Calculated properties

orthorhombic Ba2Cd2Au4ZnAg (C222)
functional: DFT (r2SCAN)
vt (polycrystal): 1.131 km s⁻¹
θD from the mean sound velocity: 130.9 K

orthorhombic BeZnSi2P4 (Aem2)
functional: PET-MAD-S 1.6 (machine-learned potential)
vt (polycrystal): 4.450 km s⁻¹
θD from the mean sound velocity: 560.9 K

tetragonal Cr8Co (I4/mmm)
functional: DFT-PBEsol
vt (polycrystal): 3.774 km s⁻¹
θD from the mean sound velocity: 564.0 K

Ti3TaAl2N2 (P-3m1), P-3m1 order with 17% unlike pairs
functional: PET-OMat-S (machine-learned potential)
vt (polycrystal): 4.145 km s⁻¹
θD from the mean sound velocity: 573.7 K

tetragonal Fe5Pb (P4/mmm)
functional: DFT (r2SCAN)
vt (polycrystal): 1.776 km s⁻¹
θD from the mean sound velocity: 245.0 K

orthorhombic Sb4N6Se (Pnnm)
functional: DFT-PBEsol
remark: doubtful: it relaxed to a cell whose proportions differ from the given one's by over 8%
vt (polycrystal): 1.510 km s⁻¹
θD from the mean sound velocity: 183.2 K

monoclinic Cd3Zn2Te3Se2 (Cm)
functional: Stillinger-Weber (force field)
vt (polycrystal): 2.057 km s⁻¹
θD from the mean sound velocity: 222.4 K

orthorhombic CuNi3O4 (Fmmm)
functional: MACE-MPA-0 (machine-learned potential)
vt (polycrystal): 2.456 km s⁻¹
θD from the mean sound velocity: 370.5 K

orthorhombic Cu3AgO4 (Pmmm)
functional: MACE-MPA-0 (machine-learned potential)
vt (polycrystal): 1.859 km s⁻¹
θD from the mean sound velocity: 274.1 K

Gd4BiSbN4 (P4/mmm)
functional: DFT-PBEsol
vt (polycrystal): 1.497 km s⁻¹
θD from the mean sound velocity: 182.3 K

monoclinic Cs2KCr3Te6 (C2/m)
functional: DFT-PBEsol
vt (polycrystal): 1.934 km s⁻¹
θD from the mean sound velocity: 205.3 K
directional harmonic mean hole mass ⟨1/mh*⟩⁻¹: 0.339 m_e

Ni5AuPd2 (Cmmm)
functional: PET-OMat-S (machine-learned potential)
vt (polycrystal): 2.382 km s⁻¹
θD from the mean sound velocity: 339.3 K